Computed values

Q: What does DFT-PBEsol give for NbW7 (Im-3m)?
A: The unit cell volume is 253.8 Å³ and the number of atoms in the cell is 16.

Q: What does DFT (r2SCAN) give for ScMgPd2Al2 (P-3m1)?
A: The cell volume is 100.8 Å³ and the number of atoms in the cell is 6.

Q: What does hybrid DFT (HSE06) give for O6Pt3Tc (No. 65)?
A: The unit-cell volume (Z = 2) is 222.7 Å³ and the volume per atom is 11.14 Å³.

Q: What does DFT (r2SCAN) give for Au2Ge2Sr3 (No. 12)?
A: The volume of the unit cell (Z = 2) is 390.3 Å³ and the volume per atom is 27.88 Å³.

Task: estimate the PET-OMat-S (machine-learned potential) result for In2BP2As (I-4m2).
Answer: volume of the conventional unit cell (Z = 2) 258.4 Å³

Task: estimate the DFT (r2SCAN) result for GePdZr (No. 187).
Answer: unit cell volume (3 atoms) 51.68 Å³

Task: estimate the DFT (r2SCAN) result for Ca2RuGa3 (R-3m).
Answer: volume of the unit cell (hexagonal axes, 18 atoms) 339.9 Å³

Task: estimate the r2SCAN+D4 result for CsHgBiF6 (P312).
Answer: cell volume (9 atoms) 205.5 Å³